DFT results

Task: estimate the hybrid DFT (HSE06) result for hexagonal CuDy3GeS7(10-10) (#173) (terminated by S over S and Dy, from the bulk band edges) (remark: 4f levels left out).
Answer: VBM depth below vacuum 6.29 eV

Q: What does r2SCAN+rVV10 give for monoclinic C10H14CoN8O2 (#12)?
A: The magnetic moment is 0.00 μB/atom.

Q: What does r2SCAN+rVV10 give for cubic TmAu(110) on top of rhombohedral ScBO3(10-11) (remark: this method failed a lab check: work of separation)?
A: The interface separation energy is 1.45 J m-2.

Q: What does DFT (r2SCAN) give for monoclinic Nd2O12S3 (#15)?
A: The b-axis electron effective mass is 1.1 m0, the electron effective mass at 22° from [101] is 4.3 m0 and the electron effective mass in a direction tilted 24 degrees from the c axis is 8.4 m0.

Q: What does optB88-vdW give for orthorhombic Ir2LaNbTa (#22)?
A: The N(E) within ~0.4 eV of E_F is 0.665 states/eV per atom and the mixing energy relative to LaTa2Ir2 and LaNb2Ir2 in the I4/mmm structure is 1.315 meV per atom.

Q: What does DFT (r2SCAN) give for trigonal BO5SiY (#144)?
A: The u_rms,∥c(O, 298 K) is 0.076 Å and the square root of the mean-square displacement (MSD) of O along an axis normal to c at 298 K is 0.081 Å.

Task: estimate the DFT (r2SCAN) result for orthorhombic CsF4IO (#62).
Answer: enthalpy of formation -1.90 eV per atom

Q: What does r2SCAN+rVV10 give for tetragonal Cl11Pa2Sr (#140)?
A: The enthalpy of formation is -2.29 eV per atom.

Task: estimate the DFT (r2SCAN) result for half-Heusler RuTeZr (under uniaxial strain of +1.6% in the [111] direction) (remark: without LO-TO splitting).
Answer: highest-frequency Γ mode without LO–TO splitting 210 1/cm

Task: estimate the DFT (r2SCAN) result for orthorhombic Ag5Al5Ca2 (#38).
Answer: average Ca Bader charge 1.43 e, average Ag Bader charge -1.39 e and average Al Bader charge 0.82 e

Q: What does r2SCAN+rVV10 give for trigonal ClCs3I2 (#164)?
A: The n-type DOS effective mass is 0.37 m0, the electron effective density of states (Nc) at room temperature is 5.7e+18 cm^-3, the spacing of the two lowest CBs is 1.14 eV, the valence-band hole effective mass is 4.9 m0, the density of states effective mass of holes is 6.7 m0 and the effective density of states in the valence band at room temperature is 4.4e+20 cm^-3.

Task: estimate the r2SCAN+SOC result for orthorhombic Hf3Sn2TiZr2 (#69).
Answer: N(E) within ~0.4 eV of E_F 1.054 states/eV per atom and mixing energy relative to Zr5TiSn2 and Hf5TiSn2 in the I4/mmm structure -0.282 meV per atom